cubic InAs(110) surface in F-43m / RPBE / adsorption energy of C by RPBE 4.61 eV